DFT results

## silver magnesium tin sulfide Ag2MgSnS4 [Pc], neutral S vacancy defect
r²SCAN+rVV10 results
M_tot(with vacancy) − M_tot(pristine): 0.00 μB

## Ho2Ir3Ga9 [Cmcm], neutral Ga vacancy
r2SCAN meta-GGA results
remark: 4f moments left out
M_tot(with vacancy) − M_tot(pristine): 0.00 μB

## monoclinic AlNbO4, neutral Nb vacancy defect
r2SCAN meta-GGA results
M_tot(with vacancy) − M_tot(pristine): 1 μB

## copper tantalum oxide Cu3Ta4O12 [Im-3], neutral O vacancy defect
r2SCAN meta-GGA results
M_tot(with vacancy) − M_tot(pristine): -2 μB

## lithium indium vanadium oxide Li3InV2O8 [P1], neutral O vacancy defect
r2SCAN meta-GGA results
M_tot(with vacancy) − M_tot(pristine): 0.00 μB

## Cu2Te2Se [P-1], neutral Cu vacancy defect
r2SCAN meta-GGA results
M_tot(with vacancy) − M_tot(pristine): 0.00 μB

## Ta-Ni-Pt compound Ta2NiPt3 [Pmmm], neutral Ni vacancy defect
r2SCAN meta-GGA results
M_tot(with vacancy) − M_tot(pristine): 0.00 μB

## Sc-Ni-Sn compound Sc3Ni6Sn5 [Immm], neutral Ni vacancy defect
r2SCAN meta-GGA results
M_tot(with vacancy) − M_tot(pristine): 0.00 μB